Simulation summary

Compound & Symmetry & Theory & Remark & Highest phonon wavenumber at q = 0 (without LO–TO splitting) [cm⁻¹] \\
\hline
Cs$_{3}$VO$_{2}$S$_{2}$ & No. 44 & PET-OMat-S (machine-learned potential) & without LO-TO splitting & 828 \\